When Na2LaIO6 (No. 4) is calculated with DFT (PBE), the net moment is 0.00 μB/formula unit. We ran DFT (PBE) on the strontium rhodium arsenide SrRh3As (No. 99) and found that its net moment is 0.00 μB/formula unit.